{"compound": "BeGa₄Se₇", "space_group": "No. 1", "method": "HSEsol", "net magnetic moment [μB per formula unit]": 0.00}
{"compound": "AlC₂TiV₂", "space_group": "No. 194", "method": "DFT-PBE", "total magnetic moment per formula unit [μB]": 0.00}
{"compound": "LaNbO₆Sr₂", "space_group": "No. 146", "method": "r²SCANh", "total magnetic moment [μB per formula unit]": 0.00}
{"compound": "BaPbSe₂", "space_group": "No. 141", "method": "r²SCAN+rVV10", "net magnetic moment [μB per formula unit]": 0.00}